DFT results

MACE-MPA-0 (machine-learned potential) run on PtF3 (space group R-3c) (remark: doubtful: it relaxed to a cell whose proportions differ from the given one's by over 8%) finished: cell volume V (hexagonal axes, Z = 6) = 362.1 Å³
vdW-DF-cx run on calcium metagermanate perovskite (space group Pnma, orthorhombic) finished: volume of the conventional unit cell = 208.8 Å³, number of atoms in the cell = 20, volume per atom = 10.44 Å³
rev-vdW-DF2 run on SnGeSb4Te8 (space group Cm) finished: conventional cell volume = 896.1 Å³, number of formula units Z = 2
DFT-r2SCAN run on BaZn2P2 (space group P-3m1, trigonal) finished: unit cell volume (Z = 1) = 110.3 Å³
DFT-r2SCAN run on ordered In0.25Al0.75Sb (space group Pmc2_1, orthorhombic) finished: unit-cell volume = 492.0 Å³, number of atoms in the cell = 16
rVV10 run on YZnPS (space group R-3m, rhombohedral) finished: unit cell volume (hexagonal axes, Z = 6) = 534.5 Å³
DFT-HSE06 run on Ba4Na4SeS3F4 (space group I4mm) finished: cell volume = 737.4 Å³, number of atoms in the cell = 32
DFT-r2SCAN run on CsPb2SnO6 (space group C2/m) finished: volume of the unit cell (20 atoms) = 426.8 Å³, volume per atom = 21.34 Å³